Ge(111) contacted by Nb3Ge by r²SCAN with HSE06 band edges → electron barrier height 0.255 eV, hole barrier height 0.398 eV
P-6m2 WC(10-10) on F-43m AlSb(100), fit 2 by r²SCAN+rVV10 with HSE06 band edges (remark: this method failed a lab check: a barrier's change between two metals on one substrate) → electron barrier height 1.17 eV, hole barrier height 0.389 eV
Cu2MgSiS4(110) (Pmn21) with a MoP(10-10) (P-6m2) overlayer by r²SCAN+rVV10 with HSE06 band edges (remark: this method failed a lab check: a barrier's change between two metals on one substrate) → electron barrier height 1.95 eV, hole barrier height 1.16 eV
P-62m Pd2Si(0001) on R3m MoS2(0001) by r²SCAN+rVV10 with HSE06 band edges (remark: this method failed a lab check: a barrier's change between two metals on one substrate) → electron barrier height 0.45 eV, hole barrier height 0.96 eV